CdV2O6 [C2/m] / PBEsol (remark: doubtful) / cell volume (Z = 2) 250.7 Å³
NdNiAl [Pnma] / r2SCAN / cell volume (12 atoms) 230.6 Å³ / volume per atom 19.22 Å³
Ti4C2SbP [P-6m2] / optB88-vdW / cell volume (8 atoms) 111.5 Å³
Fr2HCl [R-3m] / PET-MAD-S 1.6 (machine-learned potential) / cell volume (hexagonal axes, Z = 3) 450.5 Å³ / volume per atom 37.54 Å³
Ga4Al2PSb5 [P3m1] / r²SCAN+SOC / cell volume 329.4 Å³ / number of atoms in the cell 12
Bi4S3O3 [Cc] / PBEsol / cell volume 933.6 Å³ / number of atoms in the cell 40 / volume per atom 23.34 Å³
YNbO4 [P2/c] / r2SCAN / cell volume (12 atoms) 146.6 Å³
ordered Zn0.5Hg0.5Se0.25Te0.75 [P3m1] / Stillinger-Weber (force field) / cell volume (8 atoms) 236.6 Å³
Sc3Au2Ga [P4/mmm] / OFR2 / cell volume (6 atoms) 112.8 Å³
Pd5AlSi [P4/mmm] / r2SCAN / cell volume 103.7 Å³ / number of formula units Z 1 / volume per atom 14.81 Å³
AgCuF6 [R-3] / r2SCAN / cell volume (hexagonal axes) 299.4 Å³ / number of atoms in the cell 24
V2Ni [Fmmm] / optB86b-vdW / cell volume 145.8 Å³ / number of atoms in the cell 12 / volume per atom 12.15 Å³
Cr3GaO [Pm-3m] / r2SCAN / cell volume 55.42 Å³ / number of formula units Z 1
Ca2Sc3S6 [C2/m] / r2SCAN / cell volume (22 atoms) 471.9 Å³
Ta2SiGe [P2/m] / PET-OMAD-S (machine-learned potential) / cell volume 63.82 Å³ / number of formula units Z 1
reidite (ZrSiO4) / rigid-ion Morse (force field) / cell volume (24 atoms) 238.5 Å³ / volume per atom 9.936 Å³
Na6Si3OS8 [P21/c] / HSE06 / cell volume (Z = 4) 1612 Å³
InSeH [P1] / MACE-MPA-0+D3(BJ) (machine-learned potential) (remark: doubtful) / cell volume (6 atoms) 151.2 Å³
AlN [P63/mmc] / HSE06 / cell volume 33.43 Å³ / number of atoms in the cell 4 / volume per atom 8.356 Å³
ordered BaTa0.5Nb0.5O3 [Fm-3m] / LDA / cell volume 535.3 Å³ / number of atoms in the cell 40 / volume per atom 13.38 Å³
Hf4Ga3 [I-43d] / r2SCAN / cell volume 545.2 Å³ / number of formula units Z 4
Li3AgBe4P4 [I4mm] / PBE / cell volume (Z = 2) 324.6 Å³
Y2RuSi [P4/mmm] / revTPSS / cell volume (Z = 1) 80.96 Å³
Fe2Co3Ge [P-3m1] / LDA / cell volume 128.7 Å³ / number of atoms in the cell 12 / volume per atom 10.73 Å³